Simulation summary

Calculations on Rb8Ni3O8 (C2/m) with hybrid DFT (HSE06) yield a sizes of the largest moments within atomic spheres (Ni) of 1.80 μB and a sizes of the largest moments within atomic spheres (O) of 0.39 μB. With hybrid DFT (HSE06), we obtain for C8H6CuN8 (C2/c) a sizes of the largest moments within atomic spheres (Cu) of 0.75 μB. With hybrid DFT (HSE06), we obtain for Na3ScTi2Se6 (C2/m) a sizes of the largest moments within atomic spheres (Ti) of 0.86 μB. Calculations on BaSc(BO3)2 (R-3) with hybrid DFT (HSE06) yield a sizes of the largest moments within atomic spheres (O) of 0.12 μB.